Simulation summary

Q: What does HSE06 give for tetragonal CuB3P2S2 (#115)?
A: The magnetic moment per formula unit is 0.00 μB.

Q: What does r2SCAN give for orthorhombic Sn3Pd4Ca2 (#64)?
A: The total magnetic moment is 0.00 μB/formula unit.

Task: estimate the r2SCAN result for trigonal Mo3W4V2 (#164).
Answer: total magnetic moment 0.00 μB/formula unit

Task: estimate the HSE06 result for grattarolaite (Fe3PO7) (R3m) (remark: not the ground state).
Answer: total magnetic moment 15.00 μB/formula unit

Task: estimate the r2SCAN+U result for triclinic PtCuF6 (#2) (remark: the magnetic order is undecided).
Answer: M_tot 1.00 μB per formula unit

Task: estimate the r2SCAN result for trigonal InZn2AsTe2 (#156).
Answer: net moment 0.00 μB/formula unit

Task: estimate the r2SCAN result for orthorhombic Pt3Sb2 (#72).
Answer: net magnetic moment 0.00 μB per formula unit

Q: What does r2SCAN give for cubic lanthanum gallium garnet (#230)?
A: The total spin moment is 0.00 μB/formula unit.

Q: What does r2SCAN give for hexagonal InGe3N3 (#176)?
A: The M_tot is 0.00 μB per formula unit.

Task: estimate the PBEsol result for Co6Zn2CSe (P4/mmm) (remark: another spin order may be lower).
Answer: M_tot 4.43 μB per formula unit

Q: What does PBEsol give for tetragonal SnHfY (#139)?
A: The net magnetic moment is 0.00 μB per formula unit.

Task: estimate the HSE06+D3 result for WTe2 (R3m).
Answer: net magnetisation per formula unit 0.00 Bohr magnetons

Task: estimate the r2SCAN result for monoclinic Ni6FeMn3 (#6).
Answer: magnetic moment per formula unit 18.13 μB

Task: estimate the HSE06 result for half-Heusler AlLiSi.
Answer: magnetic moment per formula unit 0.00 μB

Task: estimate the r2SCAN+rVV10 result for cubic BiAuSr2 (#225).
Answer: total spin moment per formula unit 0.00 μB

Q: What does r2SCAN give for RbScHf3N5 (R3m)?
A: The total spin moment is 0.00 μB/formula unit.